Computed values

When CuCa<sub>2</sub>Ge<sub>3</sub> (Fmmm) is calculated with r²SCAN, the ρλ along the worst axis is 106 ×10⁻¹⁶ Ω m².
We ran r²SCAN on Ca<sub>3</sub>SbN (P6<sub>3</sub>/mmc) (remark: another defect is cheaper) and found that its lowest antisite pair formation energy is 7.66 eV.
When spinel In<sub>2</sub>ZnO<sub>4</sub> (Fd-3m) is calculated with HSEsol, the atomic volume is 12.4 Å³ per atom.
When Al<sub>3</sub>Nb<sub>2</sub>Y<sub>4</sub>C<sub>3</sub> (C2/c) is calculated with r²SCAN, the ⟨V<sub>Bader</sub>⟩(Y) is 15.7 Å3, the ⟨V<sub>Bader</sub>⟩(Nb) is 15.8 Å3, the ⟨V<sub>Bader</sub>⟩(Al) is 27.3 Å3 and the ⟨V<sub>Bader</sub>⟩(C) is 16.1 Å3.
When Cs3NpS4 (Cmmm) is calculated with r2SCAN+rVV10, the hull distance is 78 meV/atom, the cohesive energy E<sub>c</sub> is 3.94 eV per atom, the density is 4.59 g cm⁻³ and the ΔH<sub>f</sub> (incl. SOC) is -1.501 eV per atom.
When Lu<sub>2</sub>GeO<sub>5</sub> (P2<sub>1</sub>/c) is calculated with r²SCAN, the stiffness coefficient c<sub>46</sub> is 0.7 GPa.
When CuLaTe<sub>2</sub> (P2/m) is calculated with r2SCAN+rVV10, the nearest-neighbour Cu–Te distance is 2.62 angstrom and the nearest-neighbour La–Te distance is 3.21 angstrom.
When a (150)-oriented surface of PtLaSi<sub>2</sub> (Cmcm) is calculated with r²SCAN, the surface formation energy is 1.30 J m⁻².
When nitrogen-site carbon (C<sub>N</sub>) in Ga<sub>27</sub>As<sub>26</sub>N (P1) is calculated with r2SCAN with HSE06 band edges, the transition level ε(-/0) measured from the VBM is 0.02 eV and the transition level ε(-/0) measured down from the CBM is 1.04 eV.
When HfMn<sub>7</sub>Li<sub>16</sub>Te<sub>8</sub>O<sub>48</sub> (R3) is calculated with r2SCAN+U, the density is 5.35 g cm⁻³ and the energy relative to competing phases is 71 meV/atom.
We ran HSE on GaAl<sub>2</sub>In<sub>3</sub>N<sub>6</sub> (C2/m) and found that its lowest optical phonon frequency at Γ (imaginary shown as negative) is 136.8 cm^-1.
We ran r2SCAN+rVV10 on Sn<sub>2</sub>BiTl<sub>3</sub>Te<sub>6</sub> (C2/m) and found that its nearest-neighbour Sn–Te distance is 3.06 angstrom, its nearest-neighbour Bi–Te distance is 3.13 angstrom and its nearest-neighbour Tl–Te distance is 3.31 angstrom.